DFT results

Calculations on PtNiSc2C (P4/mmm) with DFT-r2SCAN yield an elastic shear modulus of 70.3 GPa, a Young's modulus of elasticity of 183 GPa, a ν of 0.30, a density of 7.94 g/cc, a bulk modulus of elasticity of 148 GPa and a universal anisotropy index (5G_V/G_R + K_V/K_R − 6) of 0.65. With DFT-r2SCAN, we obtain for α-GaO2H a static dielectric constant of 10.0. Calculations on SnMg14Ca (Amm2) with DFT-r2SCAN yield a volume of 23.5 A^3/atom. With r2SCAN+rVV10, we obtain for SrLa5Te8 (I-4) a lanthanum 5d occupation number per atom of 2.0, a lanthanum 4f occupation number per atom of 0.2, a lanthanum 4f band centre (filled states only, Fermi level at zero) of -2.69 eV, a tellurium 5s occupation number per atom of 1.7, a tellurium 5s band centre (filled states only, Fermi level at zero) of -12.13 eV and a tellurium 5p occupation number per atom of 4.6. Calculations on Sn3S4 (C2/m) with HSE06 with spin–orbit coupling yield an intrinsic S at 600 K of -249 μV K⁻¹ and an intrinsic S at 900 K of -193 μV K⁻¹. Calculations on SnCd4SiO8 (P2/m) with SevenNet-l3i5+D3(BJ) (machine-learned potential) yield a bulk elastic modulus of 157 GPa. Calculations on CaSrLi2I6 (R3) with r2SCAN+rVV10 yield an iodine 5p occupation number per atom of 5.7 and a mean energy of the filled iodine 5p states measured from the valence band edge of -1.21 eV. With DFT-r2SCAN, we obtain for CuIr2 (P-3m1) a real part of the dielectric function at 633 nm of -19 and an imaginary dielectric function ε_2(633 nm) of 25. With DFT-r2SCAN, we obtain for Ca2YAu6 (C2/m) a d_NN(Au–Au) of 2.97 Å, an Y–Au nearest-neighbor distance of 3.01 Å and a Ca–Au nearest-neighbor distance of 3.02 Å. With HSE06 with spin–orbit coupling, we obtain for the InxGa1−xAs (x = 0.125)–AlAs heterointerface (substrate: GaAs(001)) a barrier height for electrons going from the first layer to the second layer of 0.248 eV, a barrier height for holes going from the first layer to the second layer of 0.634 eV, a calculated energy gap of the first layer of 1.09 eV and a calculated energy gap of the second layer of 1.97 eV. With DFT-r2SCAN, we obtain for Y3VPt12 (P4/mmm) a volume of 16.6 A^3/atom. With r2SCAN+U, we obtain for BaMn2P2O8 (R-3) a Néel temperature of 120 K, a magnetic transition temperature (MFA) of 310 K, a Weiss temperature θ_W of -316 K, a bandwidth of spin-wave excitations of 32 meV and a spin-wave velocity v_sw (maximum) of 11 km s⁻¹.